First-principles data

PBEsol+DMFT run on Sc2IrNi3 intermetallic [R-3m] finished: Sommerfeld coefficient = 18.396 mJ/(mol K²)
DFT-r2SCAN run on TaV2Pt [Ama2] finished: energy above the ground-state hull = 7 meV per atom, cohesive energy = 6.22 eV/atom, electronic DOS g(EF) = 0.86 per eV per atom, unrenormalised electronic heat capacity coefficient = 8.08 mJ/(mol K²), density = 13.16 g cm⁻³, SOC-corrected formation energy = -0.488 eV/atom
PBEsol+DMFT run on Co2Pt8ZnCd intermetallic [I4/mmm], at 5 GPa finished: Sommerfeld coefficient = 161.9 mJ/(mol K²)
DFT-r2SCAN run on 6H-perovskite Ba3TiIr2O9 finished: Cv(50 K) = 63 J/(mol K), Cv(100 K) = 147 J/(mol K), Cv(200 K) = 255 J/(mol K), Cv(298 K) = 306 J/(mol K), Cv(600 K) = 354 J/(mol K), Cv(1000 K) = 366 J/(mol K)
PBEsol+DMFT run on V3N (vanadium nitride) [P6322], fixed Co3N cell finished: Sommerfeld coefficient = 14.192 mJ/(mol K²)
DFT-r2SCAN run on Au2ZnSn [Pmmn] finished: energy above the ground-state hull = 43 meV per atom, cohesive energy = 3.03 eV/atom, electronic DOS g(EF) = 0.32 per eV per atom, unrenormalised electronic heat capacity coefficient = 3.04 mJ/(mol K²), density = 11.92 g cm⁻³, SOC-corrected formation energy = -0.147 eV/atom
PBEsol+DMFT run on ReFeGe (rhenium iron germanide) [P63/mmc] finished: Sommerfeld coefficient = 16.467 mJ/(mol K²)
DFT-r2SCAN run on KInP2O7 (potassium indium diphosphate) [P21/c] finished: vibrational entropy at 50 K = 21 J/(mol K), vibrational entropy at 100 K = 65 J/(mol K), vibrational entropy at 200 K = 146 J/(mol K), vibrational entropy at 298 K = 212 J/(mol K), vibrational entropy at 600 K = 362 J/(mol K), vibrational entropy at 1000 K = 490 J/(mol K)
r2SCAN, harmonic, at constant volume run on HfSi2O6 [C2/c] finished: lattice specific heat at 298 K in the harmonic approximation (r2SCAN) = 144.0 J/(mol K)
PBEsol+DMFT run on Sr2HfNiO6 (strontium hafnium nickel oxide) [P4/mmm], -1.5% isotropic strain within the (110) plane finished: Sommerfeld coefficient = 3.96 mJ/(mol K²)
PBEsol+DMFT run on PtZn3 intermetallic, film with its surfaces parallel to the (100) planes, t ≈ 8 Å, outermost Pt atoms replaced with Ni finished: Sommerfeld coefficient = 3.148 mJ/(mol K²)
DFT-r2SCAN run on SrAl2S4 (strontium thioaluminate) [Cccm] finished: vibrational entropy at 50 K = 17.5 J/(mol K), vibrational entropy at 100 K = 57.4 J/(mol K), vibrational entropy at 200 K = 130.9 J/(mol K), vibrational entropy at 298 K = 187.6 J/(mol K), vibrational entropy at 600 K = 299.6 J/(mol K), vibrational entropy at 1000 K = 387.1 J/(mol K)